DFT results

CoGeRuO6 in P-31c, no. 163 was studied in r2SCAN+U, where its convex hull distance ΔE_hull equals 99 meV/atom, its electronic density of states at the Fermi level N(EF) equals 0.35 per eV per atom, its γ_band equals 7.56 mJ/(mol K²) and its density equals 5.94 g/cm³.